DFT results

We ran r2SCAN on Ge2 H3 K1 O5 (P1) and found that its volume of the unit cell (Z = 1) is 162.9 Å³ and its volume per atom is 14.81 Å³.

When rock-salt NaCl (Fm-3m) is calculated with LDA, the cell volume is 162.7 Å³ and the number of formula units Z is 4.

When Fe3 Ga1 Zn2 (P6/mmm) is calculated with PBEsol (remark: not the ground state), the cell volume is 85.90 Å³ and the number of formula units Z is 1.

We ran r²SCAN+rVV10 on Bi2 Ca1 Mn1 (P4/nmm) and found that its unit-cell volume is 221.3 Å³ and its number of formula units Z is 2.

When Ag1 In1 Pd1 Pt1 (Pmmm) is calculated with HSE06, the unit-cell volume (4 atoms) is 66.70 Å³.

When Cu4 Na1 O12 Te2 Tl3 (C2/m) is calculated with r2SCAN, the unit cell volume is 617.3 Å³ and the number of formula units Z is 2.

When Ga2 Ir1 La1 Pd1 (P4/nmm) is calculated with r2SCAN, the unit cell volume (Z = 2) is 192.9 Å³.

When CaHCl (P4/nmm) is calculated with PBE, the volume of the unit cell is 108.7 Å³ and the number of atoms in the cell is 6.

We ran r2SCAN on Ga3AlSeS5 (Cm) and found that its unit cell volume is 448.7 Å³ and its number of atoms in the cell is 20.

We ran SevenNet-l3i5 (machine-learned potential) on Al4 Co1 Fe3 (P4/mmm) and found that its unit-cell volume (Z = 1) is 94.40 Å³.

When As3 Si1 Ti2 (P-4m2) is calculated with r2SCAN, the unit-cell volume is 96.84 Å³, the number of formula units Z is 1 and the volume per atom is 16.14 Å³.

We ran r2SCAN on vanadium(III) fluoride (Pm-3m) and found that its unit cell volume (Z = 1) is 56.87 Å³ and its volume per atom is 14.22 Å³.

When Ir1 Rh1 (P4/mmm) is calculated with PBE, the unit cell volume (Z = 1) is 28.52 Å³.

When BaSr3Te4 (Pm-3m) is calculated with MACE-MPA-0 (machine-learned potential), the conventional cell volume is 317.1 Å³, the number of atoms in the cell is 8 and the volume per atom is 39.64 Å³.

When Al2 C4 Ta3 Zr3 (P3m1) is calculated with PBEsol, the conventional cell volume is 171.3 Å³ and the number of atoms in the cell is 12.

We ran LDA on Br4 Ca2 I2 K1 Na1 (Amm2) and found that its volume of the unit cell is 616.5 Å³ and its number of formula units Z is 2.

We ran HSE12+SOC on C1 N2 Nb3 Ta3 (P3m1) and found that its volume of the unit cell is 121.2 Å³ and its number of formula units Z is 1.

We ran AM05 on C14 Laves phase NbFe2 (P63/mmc) and found that its conventional cell volume is 147.6 Å³ and its number of formula units Z is 4.

When Bi1 Li1 Rh1 Y1 (F-43m) is calculated with LDA, the cell volume (16 atoms) is 290.6 Å³.

We ran TM on Rb4 S1 Se1 (P4/mmm) and found that its unit-cell volume is 241.6 Å³, its number of formula units Z is 1 and its volume per atom is 40.27 Å³.

We ran r2SCAN on O13 P4 Rb2 Si1 (P-1) and found that its unit cell volume is 560.0 Å³ and its number of formula units Z is 2.

We ran HSE06 on Sc3 Zr1 (I4/mmm) and found that its conventional cell volume (8 atoms) is 195.3 Å³.

When Al3 As1 Ga1 P3 (Pm) is calculated with optB88-vdW, the unit cell volume is 171.5 Å³ and the number of atoms in the cell is 8.

We ran PBEsol on MgCeNi2P2 (P-3m1) and found that its unit cell volume is 90.82 Å³ and its number of atoms in the cell is 6.

When Be7 F2 H12 (P32) is calculated with r2SCAN, the conventional cell volume (63 atoms) is 521.6 Å³.

We ran r2SCAN on Ba18 Ir1 Mo6 O54 Y11 (P-1) and found that its unit cell volume is 1366 Å³, its number of formula units Z is 1 and its volume per atom is 15.18 Å³.

We ran PET-OMat-S (machine-learned potential) on Ru1 Ta1 (Cmmm) and found that its unit-cell volume is 128.1 Å³ and its number of atoms in the cell is 8.

When LaFe2Si2 (I4/mmm) is calculated with WC, the conventional cell volume (10 atoms) is 158.2 Å³.

When Cl1 O3 Rb1 (P21/m) is calculated with HSE06, the volume of the unit cell (10 atoms) is 202.1 Å³.

When PdPtNi6Si8 (Pm) is calculated with MACE-MPA-0 (machine-learned potential), the unit cell volume is 205.6 Å³ and the number of formula units Z is 1.

When Ag1 Bi1 Sn1 (F-43m) is calculated with HSE06, the unit cell volume (12 atoms) is 329.5 Å³ and the volume per atom is 27.46 Å³.

We ran PET-MAD-S 1.6+D3(BJ) (machine-learned potential) on As2S3 (Pmn21) and found that its unit cell volume is 263.5 Å³ and its number of atoms in the cell is 10.